| crystal | symmetry | theory | cell volume V [Å³] | number of atoms in the cell |
|---|---|---|---|---|
| Ir2Rh3Ag | P3m1 | PBEsol | 85.31 | 6 |